Simulation summary

[r2SCAN+rVV10 with HSE06 band edges] barium strontium arsenide Ba2Sr3As4 (P2_1/c), phosphorus substitutional on arsenic (P_As), site 4e, (x, y, z) = (0.4, 0.53, 0.68), μ limit with the lowest defect E_form (remark: further charges may be stable): ΔE_f(q = +2) with the Fermi energy at the VBM = 0.27 eV, ΔE_f(q = 0) with the Fermi energy at the VBM = 0.05 eV
[r2SCAN with HSE06 band edges] V2Te2O9 (P2_1/c), hydrogen interstitial (H_i), growth conditions giving the lowest defect formation energy: ΔE_f(q = +1) with the Fermi energy at the VBM = -1.70 eV, ΔE_f(q = 0) with the Fermi energy at the VBM = 0.40 eV
[r2SCAN+rVV10 with HSE06 band edges] Bi2Se3 (C2/m), Sn on Bi's site, site 4i at 0.02 0 0.29, in the growth that favours it most (remark: further charges may be stable): ΔE_f(q = +1) with the Fermi energy at the VBM = 0.61 eV, ΔE_f(q = 0) with the Fermi energy at the VBM = 1.19 eV, ΔE_f(q = -1) with the Fermi energy at the VBM = 1.70 eV
[r2SCAN+rVV10 with HSE06 band edges] ordered In0.25Al0.75Sb (P-43m), oxygen substitutional on antimony (O_Sb), growth conditions giving the lowest defect formation energy: ΔE_f(q = +1) with the Fermi energy at the VBM = 2.97 eV, ΔE_f(q = 0) with the Fermi energy at the VBM = 3.57 eV, ΔE_f(q = -1) with the Fermi energy at the VBM = 3.76 eV, ΔE_f(q = -2) with the Fermi energy at the VBM = 5.51 eV, ΔE_f(q = -3) with the Fermi energy at the VBM = 7.31 eV
[r2SCAN with HSE06 band edges] Ge2ON2 (Cmc21), N vacancy, in equilibrium with the phases into which the crystal would decompose (remark: further charges may be stable): ΔE_f(q = -3) with the Fermi energy at the VBM = 14.93 eV
[r2SCAN with HSE06 band edges] Ba10Bi7Sb3O30 (P-1), antimony vacancy (V_Sb), Wyckoff position 2i (0.2, 0.9, 0.7), at the chemical potential limit that most favours the defect (remark: further charges may be stable): ΔE_f(q = +3) with the Fermi energy at the VBM = 2.66 eV, ΔE_f(q = +1) with the Fermi energy at the VBM = 2.77 eV, ΔE_f(q = -1) with the Fermi energy at the VBM = 4.33 eV, ΔE_f(q = -3) with the Fermi energy at the VBM = 6.04 eV
[r2SCAN+rVV10 with HSE06 band edges] ordered Hg0.5Cd0.5Te (P-4m2), native cadmium interstitial (Cd_i), growth conditions giving the lowest defect formation energy (remark: further charges may be stable): ΔE_f(q = +2) with the Fermi energy at the VBM = 0.07 eV, ΔE_f(q = +1) with the Fermi energy at the VBM = 0.78 eV, ΔE_f(q = 0) with the Fermi energy at the VBM = 1.50 eV
[r2SCAN+rVV10 with HSE06 band edges] InAsSe3 (C2/m), fluorine substitutional on selenium (F_Se), Wyckoff position 4i (0.32, 0, 0.41), at the chemical potential limit that most favours the defect: ΔE_f(q = +1) with the Fermi energy at the VBM = -0.29 eV, ΔE_f(q = 0) with the Fermi energy at the VBM = 0.54 eV, ΔE_f(q = -1) with the Fermi energy at the VBM = 1.43 eV